Calculated properties

Crystal & Space group & Theory & Remark & B/G & v$_l$ [km/s] & Speed of sound (transverse waves) [km/s] & Debye velocity [km/s] & Debye temperature θ$_D$ [K] & Amorphous limit of the lattice thermal conductivity [W m⁻¹ K⁻¹] \\
\hline
intermetallic Li$_2$Sr$_3$ & P4$_2$/mnm, No. 136 & r2SCAN meta-GGA & metallic, and in good metals electrons carry most of the heat & 1.68 & 3.24 & 1.86 & 2.07 & 177 & 0.32 \\
Ga$_2$Sc$_6$CN & Fm$\bar{3}$m, No. 225 & r2SCAN meta-GGA & metallic, and in good metals electrons carry most of the heat & 1.20 & 7.55 & 4.75 & 5.23 & 603 & 1.4 \\
PtGaO$_2$ (platinum gallium oxide) & R$\bar{3}$m, No. 166 & r2SCAN meta-GGA & metallic, and in good metals electrons carry most of the heat & 2.31 & 5.61 & 2.94 & 3.29 & 438 & 1.3 \\
CoNiSb$_4$ (cobalt nickel antimonide) & P2/m, No. 10 & r2SCAN meta-GGA & metallic, and in good metals electrons carry most of the heat & 1.96 & 4.59 & 2.53 & 2.82 & 306 & 0.71 \\